Ti₃Mo₂Cu in P4/mmm; HSE; unit cell volume (6 atoms): 92.25 Å³
KAg₂ in Imma; SOGGA; unit cell volume (Z = 4): 303.4 Å³; volume per atom: 25.28 Å³
KCaBr₂I in Pmma; MACE-MPA-0 (machine-learned potential); unit cell volume (Z = 2): 407.3 Å³
Ca₄ScFe in Pnma; GGA-PBE; unit cell volume: 764.9 Å³; number of atoms in the cell: 24
PrN in Fm-3m; MACE-MPA-0 (machine-learned potential); unit cell volume: 141.5 Å³; number of formula units Z: 4
GaSCl in R3m; r2SCAN+D3(BJ); unit cell volume (hexagonal axes): 208.6 Å³; number of formula units Z: 3; volume per atom: 23.18 Å³
Hf₂VC₃ in P3̄m1; r²SCAN; unit cell volume (6 atoms): 67.44 Å³; volume per atom: 11.24 Å³
CsAuTeSe2 in C2/m; r2SCAN+rVV10; unit cell volume: 665.6 Å³; number of formula units Z: 4; volume per atom: 33.28 Å³
SrLaZn₂Ga₂ in P3̄m1; DFT-LDA; unit cell volume (6 atoms): 134.7 Å³; volume per atom: 22.45 Å³
CaPdBi₂ in P4/nmm; r2SCAN+rVV10; unit cell volume: 205.9 Å³; number of formula units Z: 2
Ga2PAs in Pmc21; GGA-PBEsol; unit cell volume: 170.5 Å³; number of atoms in the cell: 8
Mo₇Si₁₆PO₄₈ in P1; r2SCAN+U; unit cell volume (72 atoms): 841.7 Å³
Ba₃GeO in Pm3̄m; DFT-LDA; unit cell volume: 146.3 Å³; number of formula units Z: 1
Heusler Ru₂TaGa; r²SCAN; unit cell volume (16 atoms): 232.5 Å³
LiSr2InGe2 in Pnma; r²SCAN; unit cell volume: 606.2 Å³; number of atoms in the cell: 24
MnCoNiZn in F4̄3m; WC; unit cell volume (16 atoms): 181.7 Å³